First-principles data

Within DFT (LDA), Ti4C2SnPb in P2/m, no. 10 is found to have a unit cell volume (8 atoms) of 117.9 Å³.
CsPdPS4 in I4/mcm, no. 140 was studied in r2SCAN+rVV10, where its conventional cell volume (Z = 4) equals 885.1 Å³.
Within DFT-PBEsol, Ti3Al5 in Pmm2 is found to have a unit cell volume (Z = 1) of 128.5 Å³.
Within HSE06+D3, CdIn2S4 in P-3m1 is found to have a cell volume of 331.5 Å³, a number of atoms in the cell of 14 and a volume per atom of 23.68 Å³.
Within DFT (r2SCAN), GdAl22Si6BO48 in Pm is found to have a volume of the conventional unit cell of 738.7 Å³, a number of formula units Z of 1 and a volume per atom of 9.470 Å³.
Hf2TiMo9 in Immm, no. 71 was studied in DFT (r2SCAN), where its unit-cell volume equals 393.1 Å³, its number of atoms in the cell equals 24 and its volume per atom equals 16.38 Å³.
Mg4Bi3 in R3c, no. 161 was studied in DFT-PBE, where its cell volume (hexagonal axes, Z = 6) equals 1116 Å³.
Within hybrid DFT (HSE06), Hf2Au2GaAl in P-4m2, no. 115 is found to have a unit cell volume of 121.7 Å³, a number of formula units Z of 1 and a volume per atom of 20.29 Å³.